We ran r²SCAN+U and HSE06 on Mg2ScWO6 (space group P1, triclinic) (remark: signs depend on the cell's orientation) and found that its piezoelectric matrix element e31 (stress-charge form) is -0.15 C/m2, its piezoelectric matrix element e32 (stress-charge form) is -0.34 C/m2, its piezoelectric matrix element e33 (stress-charge form) is -0.04 C/m2, its piezoelectric matrix element e34 (stress-charge form) is 0.13 C/m2, its piezoelectric matrix element e35 (stress-charge form) is 0.29 C/m2 and its piezoelectric matrix element e36 (stress-charge form) is -0.27 C/m2.